Formula; Symmetry; System; Theory; DOS within ~0.4 eV of EF [states/eV per atom]
SrMg4Zn; Pmma; -; r2SCAN+SOC; 0.464
GaPt₆Y; No. 123; neutral missing Pt atom (v_Pt) (next to 2 Ga, 8 Pt and 2 Y), 32-atom supercell; OFR2; 0.573